DFT results

When Al3Ga3O8 (P-1) is calculated with hybrid DFT (HSE06), the lattice thermal conductivity along a at 300 K by the Boltzmann equation in HSE06 is 14.19 W/(m K), the lattice thermal conductivity along b at 300 K by the Boltzmann equation in HSE06 is 21.64 W/(m K), the lattice thermal conductivity along c at 300 K by the Boltzmann equation in HSE06 is 8.84 W/(m K), the free path beyond which half of the heat is carried at 300 K by the Boltzmann equation in HSE06 is 146.0 nm, the mean lattice thermal conductivity with one isotope of each element at 300 K by the Boltzmann equation in HSE06 is 15.87 W/(m K) and the share of the heat-carrying phonons' scattering that is by four-phonon collisions at 300 K by the Boltzmann equation in HSE06 is 2.9 %.

We ran r²SCAN+rVV10 on CsAgLaBr5 (C2/c) and found that its field gradient Vzz (La) is 4.33 ×10²¹ V/m², its field gradient's asymmetry (La) is 0.90, its quadrupole coupling size (La) is 21.6 MHz and its highest NQR line (La) is 4.22 MHz.